Computed values

SiC (space group P3m1) / r²SCAN / energy above hull: 0.0 meV/atom / cohesive energy: 6.44 eV/atom / density: 3.22 g/cm³; vs lab value: SiC (phase not stated): cohesive energy = 6.34 eV per atom, density = 3200 kg/m³ (filament)
BiBS3O12 (space group C2/c) / r2SCAN shifted to the HSE06 gap / refractive index at 589 nm (along b): 1.69 / refractive index at 589 nm (nearly perpendicular to the bc plane): 1.70 / refractive index at 589 nm (at 3° from c): 1.72
protactinium tin selenide (PaSnSe3) (space group P21/m) / r2SCAN+rVV10 / nearest neighbours (Sn–Se): 2.74 Å / nearest neighbours (Pa–Se): 2.85 Å
strontium zirconium oxide (Sr2Zr7O16) (space group R-3) / r²SCAN / hole Frohlich coupling: 4.68 / hole polaron binding: 400 meV / mean longitudinal polar phonon: 80 meV
alpha-quartz SiO2 (space group P3221), C on Si's site next to interstitial Cu / HSE (remark: C_Si–Cu_i(-3) can rearrange into a lower defect; the host may rearrange around C_Si–Cu_i(-3); some electrons of C_Si–Cu_i(-3) may be the host's own; C_Si–Cu_i(-3) may not be converged; C_Si–Cu_i can rearrange into a lower defect; some electrons of C_Si(-2) may be the host's own; the host may rearrange around C_Si(-2); the host may rearrange around Cu_i(-1)) / binding energy (positive if they attract) (Fermi level at the conduction band's bottom): 1.81 eV
silver zinc indium sulfide (Ag2ZnIn2S5) (space group Cm), substitutional Yb on the Ag site (Yb(Ag)), site 2a at 0 0 0, in the growth that favours it most / r2SCAN with HSE06 band edges (remark: further charges may be stable) / formation energy with Fermi level at valence band top (charge +2): -0.17 eV / formation energy with Fermi level at valence band top (charge +1): 0.14 eV
Tutton salt Rb2Cu(SO4)2·6H2O / r²SCAN / magnetic moment: 0.03 μB per atom
InIr4Te8 (space group F-43m) / r2SCAN+rVV10 / unscreened plasma energy of free electrons: 1.31 eV / lowest plasmon: 18.07 eV / sunlight absorbed by an opaque piece: 59 % / daylight through a 10 nm film: 35 % / mean interband ε2 from 800 to 2500 nm: 13
Mo0.75W0.25S2 on SnSe2 / r2SCAN+rVV10 with HSE06 band edges (remark: this method failed a lab check: barrier for holes) / hole barrier from the lower sheet into the upper: -0.351 eV
TaB(010) (Cmcm)/BP(110) (F-43m), fit 2 / r2SCAN+rVV10 (remark: this method failed a lab check: work of separation) / work of separation: 4.27 J/m²
dolomite-type SrSn(BO3)2 (space group R-3), electrons / HSE06 + spin-orbit coupling / highest power factor over relaxation time (300 K): 3.5 ×10¹⁰ W/(m K² s) / highest power factor over relaxation time (600 K): 9.9 ×10¹⁰ W/(m K² s) / highest power factor over relaxation time (900 K): 19 ×10¹⁰ W/(m K² s)
niobium antimonide (Nb3Sb) (space group Pm-3n) / r²SCAN / resistivity rise at 300 K: 0.37 % per K / resistivity at 77 K: 8.9 μΩ cm / resistivity of 8nm wire along best of three axes at 300 K: 97 μΩ cm / current weighted mean free path at 300 K: 5.1 nm / Drude lifetime at 300 K: 13 fs / electronic thermal conductivity by Wiedemann Franz at 300 K: 11 W/(m K)
nickel silicide (Ni2Si) (space group Pnma) / HSE / density of states within about 0.4 eV of the Fermi level: 0.263 states/eV per atom
barium samarium chloride (BaSmCl5) (space group C2/c) / r2SCAN+rVV10 / volume: 25.9 Å³ per atom
SrAg2SiS4 (space group I222), electron trapped by its own lattice distortion / r²SCAN (remark: no self-trapped carrier was found) / trapping energy: 0.00 eV
Sr(VO)2(PO4)2 (space group Fdd2) / HSE / electronic permittivity: 3.46 / refractive index: 1.86 / birefringence: 0.100 / reflectance below the gap: 0.091 / electronic polarisability: 18.6 Å³ per formula unit